Within DFT (r2SCAN), Ir1 Pt1 V1 Zn1 (space group P4mm, tetragonal) is found to have an E above hull of 47 meV per atom, an E_coh per atom of 5.31 eV/atom, a Fermi-level density of states of 0.37 per eV per atom, a bare Sommerfeld coefficient of 3.48 mJ/(mol K²), a calculated density of 14.92 g/cm3 and a spin-orbit-corrected formation energy per atom of -0.557 eV/atom.
Mo1 Nb2 Ti4 (space group P-1, triclinic) was studied in DFT (r2SCAN), where its E above hull equals 44 meV per atom, its E_coh per atom equals 5.32 eV/atom, its Fermi-level density of states equals 1.17 per eV per atom, its bare Sommerfeld coefficient equals 19.39 mJ/(mol K²) and its calculated density equals 6.57 g/cm3.
Cu1 Ru5 Y6 (space group Immm, orthorhombic) was studied in DFT (r2SCAN), where its E above hull equals 14 meV per atom, its E_coh per atom equals 5.32 eV/atom, its Fermi-level density of states equals 0.53 per eV per atom, its bare Sommerfeld coefficient equals 15.0 mJ/(mol K²) and its calculated density equals 7.74 g/cm3.
Within DFT (r2SCAN), Au7 Cu3 Pd1 (space group P3m1, trigonal) is found to have an E above hull of 78 meV per atom, an E_coh per atom of 3.60 eV/atom, a Fermi-level density of states of 0.31 per eV per atom, a bare Sommerfeld coefficient of 8.0 mJ/(mol K²), a calculated density of 15.2 g/cm3 and a spin-orbit-corrected formation energy per atom of 0.004 eV/atom.
Ca1 Ga1 Sn1 (space group P3m1, trigonal) was studied in DFT (r2SCAN), where its E above hull equals 66 meV per atom, its E_coh per atom equals 3.26 eV/atom, its Fermi-level density of states equals 0.34 per eV per atom, its bare Sommerfeld coefficient equals 2.37 mJ/(mol K²), its calculated density equals 4.85 g/cm3 and its spin-orbit-corrected formation energy per atom equals -0.531 eV/atom.
HfZr3Cu2 (space group P4/mmm) was studied in DFT (r2SCAN), where its E above hull equals 59 meV per atom, its E_coh per atom equals 5.28 eV/atom, its Fermi-level density of states equals 0.83 per eV per atom, its bare Sommerfeld coefficient equals 11.82 mJ/(mol K²), its calculated density equals 8.39 g/cm3 and its spin-orbit-corrected formation energy per atom equals -0.079 eV/atom.
Rh4 Ru1 Zr5 (space group P4/mmm, tetragonal) was studied in DFT (r2SCAN), where its E above hull equals 62 meV per atom, its E_coh per atom equals 6.43 eV/atom, its Fermi-level density of states equals 0.84 per eV per atom, its bare Sommerfeld coefficient equals 19.9 mJ/(mol K²) and its calculated density equals 9.15 g/cm3.
Within r2SCAN+rVV10, Ba4 Ca1 La3 Te8 (space group R-3m, rhombohedral) is found to have an E above hull of 31 meV per atom, an E_coh per atom of 4.70 eV/atom, a Fermi-level density of states of 0.42 per eV per atom, a bare Sommerfeld coefficient of 16.0 mJ/(mol K²), a calculated density of 5.61 g/cm3 and a spin-orbit-corrected formation energy per atom of -1.952 eV/atom.